DFT results

Calculations on Al2S3 (Cc) (at 600 K) with DFT (r2SCAN) yield a lattice thermal conductivity κ_L of 4.3 W m⁻¹ K⁻¹, an isotopically pure κ_ph of 4.3 W m⁻¹ K⁻¹, a κ_lat (grain size 100 nm) of 3.0 W m⁻¹ K⁻¹, a thermal diffusivity α (lattice only) of 2.4 mm²/s, an isochoric heat capacity per unit volume of 1.80 MJ/(m³ K) and a heat-capacity-weighted anharmonic phonon linewidth as a percentage of frequency of 2.1.